Compound; Symmetry; Case; Theory; Remark; Result; measured
YPd3Ag2; No. 65; -; DFT (r2SCAN); -; "colour parameter L* 74; a* (CIELAB colour) 2; CIELAB b* 0.00; metric chroma C*_ab 2"; -
Sc4GeBiTe2; P2/m; -; r²SCAN+rVV10; -; ΔE_f -1.15 eV atom⁻¹; -
La2MgNi2Al3; No. 8; -; DFT (r2SCAN); -; "Bader volume averaged over La sites 24.3 Å^3; Bader volume averaged over Mg sites 8.8 Å^3; Bader volume averaged over Ni sites 27.0 Å^3; Bader volume averaged over Al sites 17.0 Å^3"; -
rhombohedral Ca2AsI (10-14) on cubic Th3P4 (100); -; -; r²SCAN+rVV10 with HSE06 band edges; -; "VBO (Ca2AsI relative to Th3P4) -0.34 eV; CBO (Ca2AsI relative to Th3P4) 1.22 eV"; -
Sc3FeB7; No. 63; -; DFT (r2SCAN); -; average volume per atom 9.7 Å3/atom; -
ZnInON; Pmc21; electrons; HSE06 + spin-orbit coupling; -; "600 K Seebeck coefficient when doped to 1e+18 carriers per cubic centimeter -330 uV/K; 600 K Seebeck coefficient when doped to 1e+19 carriers per cubic centimeter -152 uV/K; 600 K Seebeck coefficient when doped to 1e+20 carriers per cubic centimeter -48 uV/K"; -
Mg2HfSnO6; R3; -; DFT (r2SCAN); -; "m_h (∥ ab) 5.1 mₑ; c-axis hole effective mass 3.8 mₑ"; -
TlF; No. 57; -; r²SCAN+rVV10; -; "energy above the convex hull 0.0 meV per atom; cohesive energy (E_coh) 3.51 eV atom⁻¹; crystal density 9.07 g/cc; DFT+SOC formation energy -1.805 eV atom⁻¹"; cohesive energy 582 kJ/mol (heats of formation), density 8.36 g/cm³ (orthorhombic), formation enthalpy -325 kJ/mol, or -1.68 eV/atom (298 K)
FeNi7; No. 225; -; DFT (r2SCAN); -; main component V_zz of the EFG tensor at Fe 0.00 ×10²¹ V/m²; -
Y2UC3; No. 12; -; hybrid DFT (HSE06); -; calculated electronic band gap 0.46 eV; -
Er(OH)2Cl; No. 11; holes; r²SCAN + spin-orbit coupling; -; "maximum PF/τ at 300 K 7.2 ×10¹⁰ W/(m K² s); maximum PF/τ at 600 K 20 ×10¹⁰ W/(m K² s); maximum PF/τ at 900 K 33 ×10¹⁰ W/(m K² s)"; -
α-Si3N4; No. 159; silicon vacancy, site 6c at 0.08 0.51 0; r²SCAN with HSE06 band edges; further charges may be stable; "(-/2-) CTL above the VBM 2.25 eV; (-/2-) CTL below the CBM 3.88 eV; (2-/3-) CTL above the VBM 3.56 eV; (2-/3-) CTL below the CBM 2.57 eV; (3-/4-) CTL above the VBM 4.07 eV; (3-/4-) CTL below the CBM 2.07 eV"; -